formula  space group  theory  computed band gap [eV]
CrS2IO8  C2/m  DFT-HSE06  2.96
Mg16Hf7TcO32  C2/m  DFT-HSE06  3.75